DFT results

Within DFT-r2SCAN, amorphous Co70B25Ga5 (remark: a learned potential made the glass; this method failed its lab check) is found to have a lattice thermal conductivity at room temperature of 0.90 W/mK.
Within DFT-r2SCAN, Co$_{89}$B$_{11}$ glass (remark: a learned potential made the glass; some cells are partly ordered; this method failed its lab check) is found to have a lattice thermal conductivity at room temperature of 1.1 W/mK.
Within DFT-r2SCAN, Fe$_{82}$B$_{14}$Si$_{4}$ glass (remark: a learned potential made the glass; this method failed its lab check) is found to have a lattice thermal conductivity at room temperature of 0.94 W/mK.
amorphous Co74B26 was studied in DFT-r2SCAN (remark: a learned potential made the glass; this method failed its lab check), where its lattice thermal conductivity at room temperature equals 0.92 W/mK.